Calculated properties

DFT (r2SCAN) gives ordered Hf0.25Zr0.75C (space group No. 221) a volume of the conventional unit cell of 103.4 Å³ and a number of atoms in the cell of 8.

DFT (r2SCAN) predicts that LuZrNi4 (space group No. 216) has a unit cell volume of 336.5 Å³ and a number of formula units Z of 4.

DFT (r2SCAN) predicts that V3Ga3Al2 (space group No. 47) has a unit cell volume of 113.1 Å³ and a number of atoms in the cell of 8.

HISS gives Li2GeSSe2 (space group No. 36) a conventional cell volume of 537.7 Å³, a number of formula units Z of 4 and a volume per atom of 22.40 Å³.

AM05 predicts that Na2AlH5 (space group No. 123) has a unit-cell volume of 99.15 Å³ and a number of formula units Z of 1.

DFT-PBE predicts that Pt has a unit cell volume (4 atoms) of 62.50 Å³.

hybrid DFT (HSE06) predicts that HfTaTi4 (space group No. 12) has a cell volume (12 atoms) of 217.8 Å³.

PET-OMat-S (machine-learned potential) predicts that Cd4TeSe3 (space group No. 186) has a unit cell volume of 503.0 Å³ and a number of formula units Z of 2.

PBE+D3 predicts that In3P2As (space group No. 44) has a unit-cell volume (Z = 2) of 324.2 Å³.

DFT (r2SCAN) gives LaLu3Al4O12 (space group Im-3m) a volume of the unit cell (40 atoms) of 401.5 Å³.

DFT-PBEsol predicts that ordered Ga0.8Al0.2As (space group No. 119) has a unit cell volume (20 atoms) of 454.0 Å³ and a volume per atom of 22.70 Å³.

DFT (LDA) gives half-Heusler MgPtSb a unit cell volume of 245.8 Å³ and a number of atoms in the cell of 12.